Calculations on Pr5Rh4Sn10 (P4/mbm) with r²SCAN yield an average QTAIM atomic volume of Pr of 22.3 Å3, an average QTAIM atomic volume of Rh of 22.6 Å3 and an average QTAIM atomic volume of Sn of 26.4 Å3.
Calculations on beta-K2SO4-type Cs2SeO4 with r²SCAN yield an average QTAIM atomic volume of Cs of 35.3 Å3, an average QTAIM atomic volume of Se of 8.3 Å3 and an average QTAIM atomic volume of O of 18.5 Å3.